First-principles data

Task: estimate the r²SCAN shifted to the HSE06 gap result for LaGa3(BO3)4 (R32, #155).
Answer: long-wavelength index of refraction 1.78, electronic dielectric constant 3.17, real refractive index (589 nm) 1.80, Δn (long-wavelength limit) 0.062, refractive-index anisotropy at 589 nm 0.065 and reciprocal dispersive power 66

Task: estimate the r²SCAN+rVV10 shifted to the HSE06 gap result for C14H15N5O4 (P-1).
Answer: long-wavelength index of refraction 1.84, electronic dielectric constant 3.38, real refractive index (589 nm) 1.94, Δn (long-wavelength limit) 0.499, refractive-index anisotropy at 589 nm 0.659 and photon energy at which the direct absorption coefficient reaches 1 μm⁻¹ 3.21 eV

Task: estimate the r²SCAN shifted to the HSE06 gap result for Li2Cu2IrO6 (C2/m, #12).
Answer: long-wavelength index of refraction 2.95, electronic dielectric constant 8.71, real refractive index (589 nm) 4.47, Δn (long-wavelength limit) 1.112, refractive-index anisotropy at 589 nm 3.184 and photon energy at which the direct absorption coefficient reaches 1 μm⁻¹ 1.79 eV

Task: estimate the r²SCAN+rVV10 shifted to the HSE06 gap result for AlPSe4 (I222, #23).
Answer: long-wavelength index of refraction 2.32, electronic dielectric constant 5.38, real refractive index (589 nm) 2.45, Δn (long-wavelength limit) 0.218, refractive-index anisotropy at 589 nm 0.243 and photon energy at which the direct absorption coefficient reaches 1 μm⁻¹ 2.89 eV

Task: estimate the r²SCAN+rVV10 shifted to the HSE06 gap result for Rb2Ag2PdCl6 (C2/m, #12).
Answer: long-wavelength index of refraction 1.87, electronic dielectric constant 3.51, real refractive index (589 nm) 1.94, Δn (long-wavelength limit) 0.175, refractive-index anisotropy at 589 nm 0.225 and reciprocal dispersive power 16

Q: What does r²SCAN+U shifted to the HSE06 gap give for Ba2YFe3O8 (P4/mmm, #123)?
A: The long-wavelength index of refraction is 2.16, the electronic dielectric constant is 4.65, the real refractive index (589 nm) is 2.24, the Δn (long-wavelength limit) is 0.003, the refractive-index anisotropy at 589 nm is 0.004 and the photon energy at which the direct absorption coefficient reaches 1 μm⁻¹ is 3.35 eV.

Q: What does r²SCAN shifted to the HSE06 gap give for Ba3Te4O11 (P-1, #2)?
A: The long-wavelength index of refraction is 1.93, the electronic dielectric constant is 3.74, the real refractive index (589 nm) is 1.98, the Δn (long-wavelength limit) is 0.104, the refractive-index anisotropy at 589 nm is 0.124 and the reciprocal dispersive power is 26.

Task: estimate the r²SCAN shifted to the HSE06 gap+SOC result for CsKTlSb (Amm2, #38).
Answer: long-wavelength index of refraction 3.11, electronic dielectric constant 9.65, real refractive index (589 nm) 2.98, Δn (long-wavelength limit) 1.338, refractive-index anisotropy at 589 nm 0.996 and photon energy at which the direct absorption coefficient reaches 1 μm⁻¹ 0.62 eV